Computed values

r²SCAN gives CaGe4O9 in C2 (+1% biaxial strain in the (010) plane) a softest optical mode frequency at q = 0 (negative if unstable) of 99.13 1/cm, a mean clamped-ion dielectric constant of 3.282 and a mean long-wavelength refractive index of 1.812.
GGA-PBEsol gives hexagonal perovskite barium nickel trioxide (+2% equibiaxial strain in (0001), other strain components zero) (remark: doubtful: two programs disagree under PBEsol) a strain energy of 6.457 meV atom⁻¹.
HSE predicts that tetragonal Ca3CdS4 in P4/mmm has a calculated minimum vertical gap between the valence and conduction bands of 2.84 eV and a calculated SOC-corrected band gap of 2.55 eV.
r2SCAN+rVV10 with HSE06 band edges gives a substitutional aluminum impurity at the magnesium site in tetragonal ordered Mg0.5Cd0.5Se in P-4m2 (in the growth limit that most favours this defect) (remark: further charges may be stable) a formation energy at the VBM for charge state +1 of -1.73 eV and a formation energy at the VBM for charge state 0 of 0.73 eV.